Computed values

According to DFT-r2SCAN, rhombohedral In2 Ni3 Se2 (No. 166) (under 16 GPa) has a volume change of -12.72 %.

According to DFT-r2SCAN, tetragonal ordered SrPt2Sn0.5Ge0.5Si (No. 115) (under 16 GPa) has a volume change of -10.03 %.